{"formula": "AgPdF6", "sg": "P-1", "xc": "DFT-r2SCAN", "total magnetic moment per atom [μB/atom]": 0.12}
{"formula": "BaCaPtAs2", "sg": "No. 63", "xc": "DFT-r2SCAN", "total magnetic moment per atom [μB/atom]": 0.00}
{"formula": "Cu(BF4)2", "sg": "No. 12", "xc": "r2SCAN+U+rVV10", "total magnetic moment per atom [μB/atom]": 0.09}
{"formula": "Cs2Pd2CoS4", "sg": "No. 69", "xc": "DFT-r2SCAN", "total magnetic moment per atom [μB/atom]": 0.11}
{"formula": "ScTi3N4", "sg": "No. 166", "xc": "DFT-r2SCAN", "total magnetic moment per atom [μB/atom]": 0.00}
{"formula": "V5Mo", "sg": "P-3m1", "xc": "DFT-r2SCAN", "total magnetic moment per atom [μB/atom]": 0.00}
{"formula": "Zn12SnSi5O24", "sg": "P1", "xc": "r2SCANh", "total magnetic moment per atom [μB/atom]": 0.00}
{"formula": "AgGa4P3Se2", "sg": "No. 15", "xc": "r2SCAN+rVV10", "total magnetic moment per atom [μB/atom]": 0.00}